Formula	Theory	Remark	Mean lattice thermal conductivity at 300 K [W/(m K)]	Lattice thermal conductivity across the c axis at 300 K [W/(m K)]	Mean lattice thermal conductivity at 300 K with a single isotope of each element [W/(m K)]
β-beryllium nitride	DFT-r2SCAN	doubtful: two programs disagree under PBEsol	24.65	23.64	24.66